rhombohedral PbSi$_7$C$_8$ in R3m was studied in r2SCAN, where its unit-cell volume (hexagonal axes, Z = 3) equals 538.0 Å³.
triclinic W$_2$Sn$_2$Te$_3$S$_5$ in P1 was studied in r²SCAN+rVV10 (remark: doubtful: the cells may differ in a second way, such as a distortion that only some of them made, so their differences needn't come from the stated change), where its unit-cell volume equals 294.9 Å³, its number of formula units Z equals 1 and its volume per atom equals 24.57 Å³.
Within LAK, B1 magnesium sulphide is found to have a unit-cell volume of 141.3 Å³ and a number of atoms in the cell of 8.
rhombohedral ordered Hg$_{0.5}$Zn$_{0.5}$Se in R3m was studied in PET-OMAD-S (machine-learned potential), where its unit-cell volume (hexagonal axes) equals 305.3 Å³ and its number of atoms in the cell equals 12.
monoclinic RbNaH$_2$O$_2$ in Pm was studied in RPBE, where its unit-cell volume equals 113.4 Å³, its number of formula units Z equals 1 and its volume per atom equals 18.89 Å³.
Within rVV10, SnGe3TeSe3 in Pm is found to have a unit-cell volume of 217.2 Å³ and a number of formula units Z of 1.
Within LDA, V5Si3 in I4/mcm is found to have a unit-cell volume of 395.5 Å³ and a number of formula units Z of 4.
orthorhombic BaSrLaBiO$_6$ in P222 was studied in r2SCAN, where its unit-cell volume (40 atoms) equals 664.8 Å³.